| compound | symmetry | theory | total spin moment [μB per formula unit] |
|---|---|---|---|
| trigonal CaCu₂S₂ | P3̄m1 | HSEsol | 0.00 |
| rhombohedral Be₂F₈K₂Pb | R3̄m | r2SCAN+rVV10 | 0.00 |